Simulation summary

Within HSE06, a strontium dopant on a hafnium site complexed with a silicon dopant on a hafnium site in monoclinic hafnium dioxide (remark: the host may rearrange around Si_Hf–Sr_Hf(+1); a lower state of Si_Hf–Sr_Hf(+1) may be missing; shallow levels aren't counted) is found to have a highest stable charge state of 1 e.
An oxygen vacancy complexed with a lithium dopant on a magnesium site in B1 magnesia was studied in HSE06 (remark: shallow levels aren't counted), where its highest stable charge state equals 1 e and its most negative stable charge state equals -1 e.
Within HSE06, interstitial hydrogen complexed with a chlorine dopant on a tellurium site in zinc telluride (F-43m) (remark: shallow levels aren't counted) is found to have a highest stable charge state of 2 e and a most negative stable charge state of 0 e.